Computed values

| formula | space group | theory | plasma frequency ωp [eV] | root-mean-square Fermi velocity [×10⁵ m/s] | ρλ [×10⁻¹⁶ Ω m²] | smallest principal plasma frequency [eV] | max. plasma freq. [eV] | best-axis ρλ [×10⁻¹⁶ Ω m²] |
|---|---|---|---|---|---|---|---|---|
| AgBi2TeO8 | C2/m | r²SCAN | 2.09 | 2.88 | 35.1 | 1.68 | 2.28 | 29.5 |
| Sc4Ni2RhAu | R-3m | r²SCAN | 5.47 | 5.62 | 9.70 | 5.33 | 5.53 | 9.50 |
| CuZn2GaSe4 | R3m | r²SCAN | 1.64 | 3.11 | 62.2 | 0.90 | 1.90 | 47.9 |
| YSc3Pd2 | Pmc2_1 | r²SCAN | 1.93 | 1.72 | 24.1 | 1.48 | 2.35 | 17.2 |
| SrPd2P2 | I4/mmm | r²SCAN | 4.97 | 6.85 | 13.8 | 4.40 | 5.95 | 10.1 |
| SrAu4Al4 | I4/m | r²SCAN | 3.28 | 6.55 | 32.4 | 3.16 | 3.50 | 30.4 |
| BaLa2Si6 | P6/mmm | r²SCAN | 4.95 | 6.05 | 12.9 | 3.34 | 5.58 | 10.4 |
| BaPtAu3 | P6_3/mmc | r²SCAN | 3.61 | 6.20 | 24.3 | 2.90 | 3.92 | 21.6 |
| Ti4VFe3 | P4/mmm | r²SCAN | 2.91 | 2.75 | 19.3 | 2.28 | 3.17 | 16.0 |
| Tb3Ag3Ga8 | Immm | r²SCAN | 2.97 | 5.75 | 34.3 | 2.31 | 3.33 | 29.0 |
| PuRuSb | P-62m | r²SCAN | 1.95 | 1.92 | 35.0 | 1.50 | 2.14 | 31.4 |
| Sc4WRu5 | P4/mmm | r²SCAN | 4.84 | 5.26 | 12.5 | 2.76 | 5.59 | 9.69 |
| Zr8Fe2Pd | C2/m | r²SCAN | 1.96 | 1.93 | 27.7 | 1.58 | 2.31 | 21.8 |
| MgIrSb | Pnma | r²SCAN | 4.44 | 6.07 | 16.7 | 4.28 | 4.60 | 14.6 |
| HfTa3Fe8 | R3m | r²SCAN | 3.27 | 2.57 | 13.2 | 2.86 | 3.45 | 11.8 |
| ScAu3Al7 | R-3c | r²SCAN | 3.52 | 6.50 | 27.2 | 2.29 | 3.99 | 21.9 |